Crystal, Space group, Method, Result
Sc3AlTe6, R-3, SG4, "unit cell volume (hexagonal axes, 30 atoms) 812.2 Å³; volume per atom 27.07 Å³"
MoCoSi, F-43m, SevenNet-l3i5 (machine-learned potential), unit cell volume 173.3 Å³; number of formula units Z 4; volume per atom 14.44 Å³